Calculated properties

With r2SCAN shifted to the HSE06 gap, we obtain for K2CdZnF6 (Fm-3m) a lowest photon energy with direct absorption coefficient α_dir ≥ 10 μm⁻¹ of 7.75 eV, an optical absorption coefficient for vertical transitions at a wavelength of 589 nm of 0.00 per μm and an ideal solar cell efficiency for a 0.5 μm thick absorber with direct absorption only of 0.0 %.
With DFT-r2SCAN, we obtain for a disordered solid solution of V0.75Al0.25B2 (P6/mmm) an average V–B nearest-neighbor distance of 2.31 Å and an average Al–B nearest-neighbor distance of 2.31 Å.
With DFT-r2SCAN, we obtain for Zn2In2Ga15 (R-3m) an occupation n_3d per Zn atom of 10, an occupied Zn 3d band centre relative to E_F of -7.71 eV, an occupation n_5s per In atom of 1.3, an occupied In 5s band centre relative to E_F of -4.36 eV, an occupation n_5p per In atom of 1.6 and an occupied In 5p band centre relative to E_F of -3.72 eV.
With DFT-r2SCAN, we obtain for Sr2PbO4 (Pbam) a shear modulus of 49 GPa and an elastic modulus (E) of 128 GPa.
With DFT-r2SCAN, we obtain for Zr2Ti4Zn3C3 (C2/c) a V/N of 14.2 A^3/atom.
With r2SCAN+U, we obtain for Tl2ZnVF6 (Fm-3m) a nearest-neighbour Zn–F distance of 2.05 Å, a nearest-neighbour V–F distance of 2.11 Å and a nearest-neighbour Tl–F distance of 2.94 Å.
Calculations on BiCu3Mn4O12 (Im-3) with r2SCAN+U yield a bulk modulus B_0 of 214 GPa.
With r2SCAN + SOC, we obtain for TlAs2O6 (P-31m) an undoped conductivity σ divided by scattering time τ at 900 K of 0.00091 ×10¹⁸ per Ω m s.
Calculations on MoSb2O6 (P-1) with DFT-HSE06 yield a calculated direct band gap of 2.40 eV, a calculated band gap in the presence of spin-orbit coupling of 2.40 eV and a calculated direct band gap with SOC of 2.40 eV.
With DFT-r2SCAN, we obtain for Mg4RhGa (I4/mcm) a real permittivity ε′ at 633 nm of -11 and an imaginary part of the dielectric constant at a wavelength of 633 nm of 17.
With DFT-r2SCAN, we obtain for Sr4PbSe5 (I4/m) (in the Sr4PbS5 lattice) a lowest zone-center optical phonon frequency (negative if imaginary) of 54.82 1/cm, an average ε_∞ of 6.315, a long-wavelength index of refraction (isotropic average) of 2.513 and an extraordinary minus ordinary refractive index of 0.257.
Calculations on Ba2Cu2HfS5 (C2/m) with DFT-r2SCAN yield a wavenumber of the most intense infrared band of 120 1/cm, a maximum IR mode intensity of 971 km/mol, a ΣI_IR of 3588 km/mol and a wavenumber of the highest-lying longitudinal polar phonon of 337 1/cm.
Calculations on Co5Si (P-62m) with PBEsol+DMFT yield a highest long-lived on-site d-electron moment in the paramagnetic (PM) phase of 0.504 Bohr magnetons, a largest unscreened (instantaneous) d-shell local moment of 1.500 Bohr magnetons and a quasiparticle mass renormalization of 1.806.
With DFT-r2SCAN, we obtain for NdNiGa2 (Cmmm) an energy width ΔE of the hyperbolic window of 0.00 eV and a mean ε2 over 800–2500 nm (interband only, no Drude term) of 26.
Calculations on the AgIrSbO6(10-12) surface (P-31c) (2 O termination above 2 O and IrSb) with DFT-r2SCAN yield an electron work function of 6.66 eV.
With DFT-r2SCAN, we obtain for Cu2AlGaSe4 (I-4) a ΔH_f of -0.67 eV atom⁻¹.